Calculated properties

formula	space group	functional	unit-cell volume (Z = 1) [Å³]
trigonal Al3AsNSb	P3m1	PET-OMat-S (machine-learned potential)	122.9